trigonal Hf6CN2 (P-31m, trigonal)
functional: r²SCAN
formation energy relative to the convex hull: 19 meV per atom
cohesion energy: 7.31 eV/atom
total density of states (TDOS) at EF: 0.81 per eV per atom
γ_band: 17.28 mJ/(mol K²)
crystallographic density Dx: 12.98 g cm⁻³
SOC-corrected formation energy: -1.160 eV/atom

LiAcCu2Sb2 (P-3m1)
functional: r²SCAN
formation energy relative to the convex hull: 31 meV per atom
cohesion energy: 3.67 eV/atom
total density of states (TDOS) at EF: 0.07 per eV per atom
γ_band: 1.02 mJ/(mol K²)
crystallographic density Dx: 7.59 g cm⁻³
SOC-corrected formation energy: -0.667 eV/atom

orthorhombic Sr2Ag3Sn (Pmc2_1, orthorhombic)
functional: r²SCAN
formation energy relative to the convex hull: 34 meV per atom
cohesion energy: 2.98 eV/atom
total density of states (TDOS) at EF: 0.63 per eV per atom
γ_band: 8.88 mJ/(mol K²)
crystallographic density Dx: 6.43 g cm⁻³
SOC-corrected formation energy: -0.399 eV/atom

orthorhombic SrCoGa2 (Cmcm, orthorhombic)
functional: r²SCAN
formation energy relative to the convex hull: 169 meV per atom
cohesion energy: 3.33 eV/atom
total density of states (TDOS) at EF: 0.52 per eV per atom
γ_band: 4.88 mJ/(mol K²)
crystallographic density Dx: 5.77 g cm⁻³

tetragonal CaPtZnGe2 (I-4m2, tetragonal)
functional: r²SCAN
formation energy relative to the convex hull: 39 meV per atom
cohesion energy: 4.01 eV/atom
total density of states (TDOS) at EF: 0.31 per eV per atom
γ_band: 3.60 mJ/(mol K²)
crystallographic density Dx: 7.97 g cm⁻³
SOC-corrected formation energy: -0.603 eV/atom

tetragonal ScZrTi2Sb2 (I4mm, tetragonal)
functional: r²SCAN
formation energy relative to the convex hull: 0.0 meV per atom
cohesion energy: 4.80 eV/atom
total density of states (TDOS) at EF: 0.45 per eV per atom
γ_band: 6.42 mJ/(mol K²)
crystallographic density Dx: 6.31 g cm⁻³
SOC-corrected formation energy: -0.771 eV/atom

hexagonal Ta2VB6 (P6/mmm, hexagonal)
functional: r²SCAN
formation energy relative to the convex hull: 48 meV per atom
cohesion energy: 7.13 eV/atom
total density of states (TDOS) at EF: 0.33 per eV per atom
γ_band: 7.02 mJ/(mol K²)
crystallographic density Dx: 10.15 g cm⁻³
SOC-corrected formation energy: -0.707 eV/atom

Mg3NiRh2 (Cmmm)
functional: r²SCAN
formation energy relative to the convex hull: 15 meV per atom
cohesion energy: 3.81 eV/atom
total density of states (TDOS) at EF: 0.41 per eV per atom
γ_band: 5.82 mJ/(mol K²)
crystallographic density Dx: 6.47 g cm⁻³

orthorhombic Y2Pd2Cu (Immm, orthorhombic)
functional: r²SCAN
formation energy relative to the convex hull: 55 meV per atom
cohesion energy: 4.76 eV/atom
total density of states (TDOS) at EF: 0.49 per eV per atom
γ_band: 5.80 mJ/(mol K²)
crystallographic density Dx: 7.49 g cm⁻³

hexagonal SrCo3Ge2 (P6_3/mmc, hexagonal)
functional: r²SCAN
formation energy relative to the convex hull: 42 meV per atom
cohesion energy: 4.21 eV/atom
total density of states (TDOS) at EF: 0.52 per eV per atom
γ_band: 7.32 mJ/(mol K²)
crystallographic density Dx: 6.66 g cm⁻³

Hf2CoPd (C2/m)
functional: r²SCAN
formation energy relative to the convex hull: 18 meV per atom
cohesion energy: 5.92 eV/atom
total density of states (TDOS) at EF: 0.44 per eV per atom
γ_band: 4.12 mJ/(mol K²)
crystallographic density Dx: 12.72 g cm⁻³
SOC-corrected formation energy: -0.536 eV/atom

orthorhombic Zr2BC (Cmcm, orthorhombic)
functional: r²SCAN
formation energy relative to the convex hull: 66 meV per atom
cohesion energy: 7.18 eV/atom
total density of states (TDOS) at EF: 0.33 per eV per atom
γ_band: 3.12 mJ/(mol K²)
crystallographic density Dx: 6.31 g cm⁻³

hexagonal Sc3Ru3Ge2P (P-62m, hexagonal)
functional: r²SCAN
formation energy relative to the convex hull: 13 meV per atom
cohesion energy: 5.67 eV/atom
total density of states (TDOS) at EF: 0.40 per eV per atom
γ_band: 8.46 mJ/(mol K²)
crystallographic density Dx: 7.23 g cm⁻³

tetragonal Sr2AgIn8 (P4/mmm, tetragonal)
functional: r²SCAN
formation energy relative to the convex hull: 72 meV per atom
cohesion energy: 2.64 eV/atom
total density of states (TDOS) at EF: 0.50 per eV per atom
γ_band: 12.9 mJ/(mol K²)
crystallographic density Dx: 6.73 g cm⁻³

cubic Pt6CuSn (Fm-3m, cubic)
functional: r²SCAN
formation energy relative to the convex hull: 30 meV per atom
cohesion energy: 5.39 eV/atom
total density of states (TDOS) at EF: 0.84 per eV per atom
γ_band: 15.84 mJ/(mol K²)
crystallographic density Dx: 18.22 g cm⁻³
SOC-corrected formation energy: -0.206 eV/atom

orthorhombic Tb2AlGe3 (Pnma, orthorhombic)
functional: r²SCAN
formation energy relative to the convex hull: 3 meV per atom
total density of states (TDOS) at EF: 0.36 per eV per atom
γ_band: 5.04 mJ/(mol K²)
crystallographic density Dx: 7.37 g cm⁻³

hexagonal TiNiIn (P-62m, hexagonal)
functional: r²SCAN
formation energy relative to the convex hull: 75 meV per atom
cohesion energy: 4.22 eV/atom
total density of states (TDOS) at EF: 0.49 per eV per atom
γ_band: 3.45 mJ/(mol K²)
crystallographic density Dx: 7.77 g cm⁻³

tetragonal Sr2Pt3Zn4In (P-4m2, tetragonal)
functional: r²SCAN
formation energy relative to the convex hull: 50 meV per atom
cohesion energy: 3.55 eV/atom
total density of states (TDOS) at EF: 0.39 per eV per atom
γ_band: 9.1 mJ/(mol K²)
crystallographic density Dx: 9.31 g cm⁻³
SOC-corrected formation energy: -0.632 eV/atom

orthorhombic Y2Cu (Pnma, orthorhombic)
functional: r²SCAN
formation energy relative to the convex hull: 3 meV per atom
cohesion energy: 4.20 eV/atom
total density of states (TDOS) at EF: 0.80 per eV per atom
γ_band: 5.67 mJ/(mol K²)
crystallographic density Dx: 5.39 g cm⁻³

Y8MgNi2Al (Imm2)
functional: r²SCAN
formation energy relative to the convex hull: 0.0 meV per atom
cohesion energy: 4.22 eV/atom
total density of states (TDOS) at EF: 0.91 per eV per atom
γ_band: 25.9 mJ/(mol K²)
crystallographic density Dx: 4.69 g cm⁻³

tetragonal GdYZr2Sb2 (I4mm, tetragonal)
functional: r²SCAN+rVV10
formation energy relative to the convex hull: 8 meV per atom
cohesion energy: 5.31 eV/atom
total density of states (TDOS) at EF: 0.67 per eV per atom
γ_band: 9.42 mJ/(mol K²)
crystallographic density Dx: 7.34 g cm⁻³
SOC-corrected formation energy: -0.951 eV/atom

tetragonal YRh2Ga2 (I4/mmm, tetragonal)
functional: r²SCAN
formation energy relative to the convex hull: 4 meV per atom
cohesion energy: 5.02 eV/atom
total density of states (TDOS) at EF: 0.43 per eV per atom
γ_band: 5.05 mJ/(mol K²)
crystallographic density Dx: 8.18 g cm⁻³

MgNiIrAl (F-43m)
functional: r²SCAN
formation energy relative to the convex hull: 21 meV per atom
cohesion energy: 4.87 eV/atom
total density of states (TDOS) at EF: 0.37 per eV per atom
γ_band: 3.52 mJ/(mol K²)
crystallographic density Dx: 9.41 g cm⁻³
SOC-corrected formation energy: -0.589 eV/atom

orthorhombic BiPd3O6 (Cmmm, orthorhombic)
functional: r²SCAN
formation energy relative to the convex hull: 35 meV per atom
cohesion energy: 3.87 eV/atom
total density of states (TDOS) at EF: 0.24 per eV per atom
γ_band: 5.6 mJ/(mol K²)
crystallographic density Dx: 8.37 g cm⁻³
SOC-corrected formation energy: -0.665 eV/atom

pyrite-type PdSb2
functional: r²SCAN
formation energy relative to the convex hull: 0.0 meV per atom
cohesion energy: 3.41 eV/atom
total density of states (TDOS) at EF: 0.29 per eV per atom
γ_band: 2.07 mJ/(mol K²)
crystallographic density Dx: 8.37 g cm⁻³
SOC-corrected formation energy: -0.341 eV/atom
experimental value: density = 8.625 g/cm³ (pyrite, 298 K)

tetragonal USbAs (P4/nmm, tetragonal)
functional: r²SCAN
formation energy relative to the convex hull: 23 meV per atom
cohesion energy: 4.40 eV/atom
total density of states (TDOS) at EF: 0.29 per eV per atom
γ_band: 2.01 mJ/(mol K²)
crystallographic density Dx: 9.68 g cm⁻³
SOC-corrected formation energy: -0.786 eV/atom
experimental value: density = 9.9 g/cm³ (Cu2Sb type, X-ray density, X-ray diffraction)

monoclinic La3Co4Sn4 (C2/m, monoclinic)
functional: r²SCAN
formation energy relative to the convex hull: 186 meV per atom
cohesion energy: 4.34 eV/atom
total density of states (TDOS) at EF: 0.51 per eV per atom
γ_band: 13.2 mJ/(mol K²)
crystallographic density Dx: 7.15 g cm⁻³
SOC-corrected formation energy: -0.364 eV/atom

monoclinic EuGd2Te4 (P2/m, monoclinic)
functional: r²SCAN+rVV10
formation energy relative to the convex hull: 15 meV per atom
cohesion energy: 4.72 eV/atom
total density of states (TDOS) at EF: 0.19 per eV per atom
γ_band: 3.08 mJ/(mol K²)
crystallographic density Dx: 6.49 g cm⁻³
SOC-corrected formation energy: -1.719 eV/atom

tetragonal LaAu2Zn2 (P4/nmm, tetragonal)
functional: r²SCAN
formation energy relative to the convex hull: 13 meV per atom
cohesion energy: 3.35 eV/atom
total density of states (TDOS) at EF: 0.69 per eV per atom
γ_band: 8.20 mJ/(mol K²)
crystallographic density Dx: 10.65 g cm⁻³
SOC-corrected formation energy: -0.630 eV/atom

tetragonal Ca2PdPt3Ge4 (P-4m2, tetragonal)
functional: r²SCAN
formation energy relative to the convex hull: 0.0 meV per atom
cohesion energy: 4.90 eV/atom
total density of states (TDOS) at EF: 0.43 per eV per atom
γ_band: 10.1 mJ/(mol K²)
crystallographic density Dx: 9.40 g cm⁻³
SOC-corrected formation energy: -0.808 eV/atom

Sc6Co2Ni (Immm)
functional: r²SCAN
formation energy relative to the convex hull: 59 meV per atom
cohesion energy: 4.44 eV/atom
total density of states (TDOS) at EF: 0.74 per eV per atom
γ_band: 15.57 mJ/(mol K²)
crystallographic density Dx: 4.43 g cm⁻³

rhombohedral ZrTa2Nb2 (R-3m, rhombohedral)
functional: r²SCAN
formation energy relative to the convex hull: 108 meV per atom
cohesion energy: 6.79 eV/atom
total density of states (TDOS) at EF: 1.48 per eV per atom
γ_band: 17.40 mJ/(mol K²)
crystallographic density Dx: 11.25 g cm⁻³
SOC-corrected formation energy: 0.102 eV/atom